Formula & Space group & Functional & Cell volume (8 atoms) [Å³] & Volume per atom [Å³] \\
\hline
In3GaN4 & Pm & LDA & 113.5 & 14.19 \\